Calculated properties

Formula & Space group & Method & Result \\
\hline
SrBiO2Cl & Cmcm, no. 63 & DFT-HSE06 & cell volume 404.0 Å³; number of atoms in the cell 20 \\
CrFePtAu & Pmm2, no. 25 & SevenNet-0 (machine-learned potential) & volume of the unit cell 58.48 Å³; number of formula units Z 1 \\
Ge5Se4S & Cm, no. 8 & r²SCAN+rVV10 & cell volume 450.8 Å³; number of formula units Z 2 \\
Ca3V2O7 & I4/mmm & DFT-r2SCAN & unit cell volume (Z = 2) 271.8 Å³ \\
Ti3Si & P42/n, no. 86 & DFT-PBEsol & unit cell volume 506.8 Å³; number of atoms in the cell 32 \\
SrLa2Fe2O7 & I4mm, no. 107 & r²SCAN+U & unit-cell volume 311.0 Å³; number of atoms in the cell 24; volume per atom 12.96 Å³ \\
Ba2ZrHfO6 & Fm-3m, no. 225 & MACE-MPA-0+D3(BJ) (machine-learned potential) & cell volume V (40 atoms) 596.0 Å³; volume per atom 14.90 Å³ \\
MgScV2N & P4/mmm & r²SCAN+SOC & unit cell volume 71.11 Å³; number of atoms in the cell 5; volume per atom 14.22 Å³ \\
Cs2MnGeCl6 & Amm2, no. 38 & HSE06+D3 & conventional cell volume 557.0 Å³; number of atoms in the cell 20 \\
K2Be2PAs & P-6m2, no. 187 & rSCAN & volume of the unit cell 130.0 Å³; number of formula units Z 1; volume per atom 21.67 Å³ \\
ZrV2O6 & Cm & r²SCAN+U & volume of the conventional unit cell (18 atoms) 203.2 Å³ \\
Y3BiO6 & Cmc21, no. 36 & r²SCAN+rVV10 & unit-cell volume 571.6 Å³; number of formula units Z 4; volume per atom 14.29 Å³ \\
ScInN2 & P2/m, no. 10 & PET-OMAD-S (machine-learned potential) & volume of the conventional unit cell 189.8 Å³; number of formula units Z 4 \\
RbTlI2 & P4/mmm, no. 123 & r²SCAN+rVV10 & unit cell volume 156.3 Å³; number of atoms in the cell 4 \\
TiGeO4 & C2221, no. 20 & MACE-MPA-0 (machine-learned potential) & conventional cell volume (Z = 4) 476.8 Å³ \\
ZrNb4 & R-3m, no. 166 & HSE12 & unit-cell volume (hexagonal axes, Z = 3) 281.5 Å³; volume per atom 18.77 Å³ \\
β-Bi2Ti4O11 & - & DFT-r2SCAN & volume of the unit cell (Z = 2) 414.7 Å³ \\
NbNi5 & F-43m, no. 216 & r²SCAN+rVV10 & conventional cell volume 277.6 Å³; number of formula units Z 4 \\
In2Ga5P7 & R3m, no. 160 & GFN1-xTB (tight binding) & unit cell volume (hexagonal axes) 977.1 Å³; number of atoms in the cell 42 \\
Ti2Sn & P63/mmc, no. 194 & DFT (LDA) & unit cell volume (Z = 2) 103.0 Å³ \\
BaSrLa4Zn2O10 & I422, no. 97 & r²SCAN+D3(BJ)-ATM & unit cell volume 538.6 Å³; number of formula units Z 2; volume per atom 14.96 Å³ \\
SrMgPdGe2 & I-4m2, no. 119 & DFT-HSE06 & cell volume 208.5 Å³; number of atoms in the cell 10 \\
Cr2MnB2 & Pnnm, no. 58 & DFT-PBE & conventional cell volume (20 atoms) 176.4 Å³ \\
Ba5Sb2OSe & P4/mmm, no. 123 & DFT-r2SCAN & volume of the unit cell (Z = 1) 336.3 Å³ \\